Computed values

MoUC₂ (Pnma) was studied in r2SCAN, where its states at the Fermi level equals 0.61 per eV per atom.
A pair made of a Ga atom occupying a Zr lattice site and a N atom occupying an O lattice site (GaZr–NO) in monoclinic ZrO₂ (P2₁/c) was studied in r2SCAN, where its metastable transition level above valence band (+2/+1) equals 1.85 eV, its metastable transition level above valence band (+1/0) equals 1.42 eV, its metastable transition level above valence band (0/-1) equals 1.68 eV and its metastable transition level above valence band (-1/-2) equals 1.43 eV.